Crystal & Space group & Theory & Result \\
\hline
alpha-rubidium azide & - & r2SCAN & conventional cell volume 297.2 Å³; number of atoms in the cell 16 \\
GeNiRuSiSr & C222₁, no. 20 & HSE06 & unit-cell volume 356.8 Å³; number of formula units Z 4 \\
AuMo₂ & I4/mmm, no. 139 & LDA & volume of the conventional unit cell 92.65 Å³; number of formula units Z 2; volume per atom 15.44 Å³ \\
Ag₂AlSn & P4/mmm, no. 123 & r2SCAN & unit cell volume (4 atoms) 76.13 Å³ \\
MgS₄V₂ & Pnnm, no. 58 & PET-OMat-S (machine-learned potential) & cell volume (14 atoms) 233.0 Å³ \\
Tl2Dy2ZrSe6 & C2/m & r2SCAN+rVV10 & conventional cell volume (22 atoms) 646.1 Å³; volume per atom 29.37 Å³ \\
Tl2MgGeS4 & I-42m & TPSSh & unit cell volume 386.0 Å³; number of formula units Z 2 \\
Co₄GaGeMn₂ & R3̄m, no. 166 & PBEsol & cell volume (hexagonal axes, Z = 3) 269.3 Å³ \\
CaK₃O₈P₂ & C2/m, no. 12 & r2SCAN & unit cell volume 413.6 Å³; number of atoms in the cell 28 \\
C₆Cr₄MoNb & P6̄m2, no. 187 & PBE & unit cell volume (Z = 1) 110.9 Å³; volume per atom 9.245 Å³ \\
RuRhAu2 & I-4m2 & HSE06 & volume of the unit cell 122.3 Å³; number of atoms in the cell 8 \\
Mn5O8 & C2/m & r2SCAN+U & unit cell volume (Z = 2) 273.3 Å³ \\
1T-titanium ditelluride & - & rev-vdW-DF2 & unit cell volume 79.43 Å³; number of formula units Z 1 \\
As₂Nb₃P₂Ta & Cm, no. 8 & PET-OMat-S (machine-learned potential) & unit cell volume (16 atoms) 271.0 Å³ \\
β-iron disilicide & - & r2SCAN+rVV10 & unit cell volume (Z = 16) 583.7 Å³ \\
O₄₈Pr₄Ra₉W₁₁ & P1, no. 1 & r2SCAN & unit cell volume 1225 Å³; number of formula units Z 1; volume per atom 17.01 Å³ \\
β-dichromium nitride & P3̄1m, no. 162 & r2SCAN & volume of the unit cell 85.22 Å³; number of formula units Z 3 \\
PbS2 & Pnnm & HSE06 & volume of the conventional unit cell (Z = 2) 170.0 Å³ \\
HfNNb & P4/nmm, no. 129 & PET-OMat-S (machine-learned potential) & cell volume (6 atoms) 85.45 Å³ \\
Ba2CoO4 & P21/c & r2SCAN+U & unit cell volume (28 atoms) 475.2 Å³ \\
N₆Sc₅Zr & C2/m, no. 12 & PBEsol & volume of the conventional unit cell 269.4 Å³; number of atoms in the cell 24 \\
BaO₂Rb₂ & P2₁/c, no. 14 & PBE0 & volume of the unit cell 525.2 Å³; number of atoms in the cell 20 \\
Ge₂HfO₈Ti & I4̄m2, no. 119 & WC & cell volume 266.4 Å³; number of formula units Z 2 \\
Br₄OTlW & C2/m, no. 12 & r2SCAN+rVV10 & unit cell volume (14 atoms) 362.4 Å³; volume per atom 25.89 Å³ \\